DFT results

Task: estimate the LDA result for CoPtAl6 (space group P-6m2).
Answer: calculated band gap 0.00 eV

Q: What does r²SCAN with HSE06 band edges give for Zn vacancy in HgZn2S3 (space group Fdd2) (site 8a at 0 0 0.5) (remark: further charges may be stable)?
A: The zero phonon line (electron capture at charge +2) is 1.25 eV, the relaxation energy (electron capture at charge +2) is 1.29 eV, the mean phonon energy (electron capture at charge +2) is 17 meV, the lower bound on the Huang Rhys factor (electron capture at charge +2) is 78.4 and the classical barrier to nonradiative capture (electron capture at charge +2) is 0.00 eV.

Q: What does r²SCAN with HSE06 band edges give for O-site F (F(O)) in wolframite-type MgWO4 (Wyckoff position 4g (0.28, 0.39, 0.06), chemical potential limit giving the lowest defect formation energy) (remark: further charges may be stable)?
A: The formation energy with Fermi level at valence band top (charge +1) is -2.89 eV and the formation energy with Fermi level at valence band top (charge 0) is 0.75 eV.

Q: What does r2SCAN give for Zn2PdO3 (100) (space group P4_2/mmc)?
A: The surface energy is 1.29 J/m2.